HfFe2Al in Fm-3m, +2% uniaxial strain along [110] by GGA-PBEsol -> theoretical electronic band gap 0.0 eV
Fe15Ir in Pm-3m by r2SCAN + SOC -> spin magnetization μ₀M 2.48 T
K2Se4TlV in I-42m by GGA-PBEsol -> theoretical Eg^dir 1.177 eV
Hf5MgN6 in C2/m by r²SCAN -> number of electrons in occupied 5d states per Hf atom 2.4, mean energy of the filled hafnium 5d states measured from the Fermi level -4.73 eV, number of electrons in occupied 2p states per N atom 4.2, mean energy of the filled nitrogen 2p states measured from the Fermi level -5.44 eV
Au2Ag6Bi in Immm by WC -> theoretical electronic band gap 0.0 eV
Al2Ba3O9Ti in P-3m1, lattice fixed to that of Sr3TiAl2O9 by TPSS -> D(E) averaged from about 0.4 eV below to about 0.4 eV above EF 0.664 states/eV per atom
O6Pb2TiZr in R3m, V_O, Wyckoff position 9b at (0.17, 0.83, 0.29) by r2SCAN with HSE06 band edges (remark: further charges may be stable) -> zero-phonon line energy E_ZPL for capture of a hole by the defect with charge 0 2.68 eV, reorganisation energy λ for hole capture by a centre of charge 0 0.69 eV, average phonon energy for hole capture in charge state 0 45 meV, classical barrier height Eb for nonradiative h⁺ capture at q = 0 1.44 eV, vertical emission energy for radiative hole capture by the 0 state 2.00 eV, emission linewidth at room temperature for hole capture by the 0 charge state 0.50 eV
Br9CaCd2Cs3 in P-3m1 by HSE -> theoretical minimum direct band gap 3.30 eV, theoretical Eg (with SOC) 3.11 eV, theoretical spin-orbit-corrected direct band-gap energy 3.15 eV
B8O3Sc7(0001) surface in P-6m2 by r²SCAN -> work function Φ 4.3 eV
CdZnO2 in P21 by r²SCAN -> CBM effective mass 0.13 m₀
zinc-blende BP in F-43m, at 600 K by r²SCAN -> frequency ω at which the normalized cumulative κL reaches 50% 186 1/cm, frequency ω at which the normalized cumulative κL reaches 90% 354 1/cm
Cl2O2U in Pnma, U-site vanadium, μi fixed by the host's decomposition phases by r2SCAN with HSE06 band edges -> defect formation energy of the +1 charge state for EF at the valence band edge 1.44 eV, defect formation energy of the 0 charge state for EF at the valence band edge 2.82 eV, defect formation energy of the -1 charge state for EF at the valence band edge 4.41 eV
AuCoS2 in P6_3/mmc by r²SCAN -> Co–S nearest-neighbor distance 2.25 Å, Au–S nearest-neighbor distance 2.31 Å
AlBCu2Se4 in I-4 by r²SCAN -> mean net atomic charge of Cu from Bader analysis 0.41 e, mean net atomic charge of Al from Bader analysis 2.20 e, mean net atomic charge of B from Bader analysis 0.81 e, mean net atomic charge of Se from Bader analysis -0.96 e
C6H12N2O5 in C2/c by r2SCAN + SOC -> valence-band spin splitting 0.00 meV, valence-band spin-splitting strength αv 0.00 eV Å, spin-orbit-induced spin splitting in the conduction band 0.00 meV, conduction-band spin-splitting coefficient α 0.00 eV Å
PbTcCl6 in C2/m by r2SCAN+rVV10 -> ΔE to next VB (same spin) 0.07 eV